Computed values

r2SCAN+SOC predicts that HfTaMo₂C₄ (space group Cmmm) has a unit cell volume (Z = 2) of 176.1 Å³.
DFT-r2SCAN predicts that AgAlSiS₄ (space group I4̄) has a volume of the unit cell of 299.7 Å³, a number of formula units Z of 2 and a volume per atom of 21.41 Å³.
DFT-HSE06 predicts that BaSrAl₂F₁₀ (space group C2) has a volume of the unit cell of 437.3 Å³ and a number of formula units Z of 2.
MACE-MPA-0 (machine-learned potential) predicts that SrAuSb (space group P6̄m2) has a conventional cell volume (Z = 3) of 258.8 Å³.
DFT-r2SCAN gives InTiNb₂O₆ (space group P6₃/mcm) a cell volume of 242.6 Å³, a number of atoms in the cell of 20 and a volume per atom of 12.13 Å³.
DFT-r2SCAN gives Cs₂AgAs (space group Cmcm) a volume of the unit cell of 591.7 Å³ and a number of formula units Z of 4.
PET-MAD-S 1.6 (machine-learned potential) predicts that ZrTi₄N₅ (space group I4/m) has a cell volume (20 atoms) of 202.5 Å³.
r2SCAN+D4 gives P4S10 (space group P-1) a unit cell volume of 710.4 Å³, a number of formula units Z of 2 and a volume per atom of 25.37 Å³.
HSE06+D3 predicts that LuBi₃O₄Se₂ (space group Cm) has a cell volume (20 atoms) of 365.2 Å³.
r2SCAN+SOC predicts that TaNbAs₂Se₂ (space group C2/c) has a unit cell volume of 455.3 Å³, a number of atoms in the cell of 24 and a volume per atom of 18.97 Å³.
DFT-r2SCAN predicts that InGaN₂ (space group I4̄2d) has a unit cell volume (16 atoms) of 213.1 Å³ and a volume per atom of 13.32 Å³.
DFT-HSE06 predicts that Sr₃Ni (space group P6₃22) has a unit-cell volume of 332.6 Å³ and a number of atoms in the cell of 8.